DFT results

TiVO4 (Pmc2_1, #26), neutral Ti monovacancy (v_Ti), 24-atom cell / r2SCAN+D3(BJ) / net magnetic moment of the simulation cell (spin only): 0.000 μ_B / maximum site-projected spin moment: 0.000 μ_B
aluminum thiophosphate (C2/m, #12), neutral P interstitial (P_i), 48-atom cell / r2SCAN+D3(BJ) / net magnetic moment of the simulation cell (spin only): 1 μ_B
3R-silver indium oxide, W on the Ag site (WAg), 1 in 7 / mBEEF (remark: doubtful: the moment doesn't fit the electron count, so bands are partly filled on this k-mesh) / net magnetic moment of the simulation cell (spin only): 1.519 μ_B / maximum site-projected spin moment: 0.996 μ_B
Sr2CoCuP2 (P-6m2, #187), neutral P-on-Cu antisite (PCu), 24-atom cell / TM (remark: doubtful) / net magnetic moment of the simulation cell (spin only): 3.999 μ_B
lithium niobate-type magnesium titanate, H on the O site (HO), 1 in 24 / vdW-DF-C09 / net magnetic moment of the simulation cell (spin only): 1 μ_B / maximum site-projected spin moment: 0.660 μ_B
MoIn2SbO8 (Cmmm, #65), neutral O monovacancy (VO) (next to 2 In and 1 Sb), 24-atom cell / r²SCAN (remark: not the ground state) / net magnetic moment of the simulation cell (spin only): 2 μ_B / maximum site-projected spin moment: 0.559 μ_B
Ag2CdSnSSe3 (Cm, #8), Cr on the Sn site (CrSn), 1 in 4 / r2SCAN+rVV10 / net magnetic moment of the simulation cell (spin only): 2 μ_B / maximum site-projected spin moment: 2.296 μ_B
Mg2SeTe (R-3m), neutral Mg interstitial, 52-atom cell / r²SCAN (remark: doubtful: the moment doesn't fit the electron count, so bands are partly filled on this k-mesh) / net magnetic moment of the simulation cell (spin only): 1 μ_B / maximum site-projected spin moment: 0.055 μ_B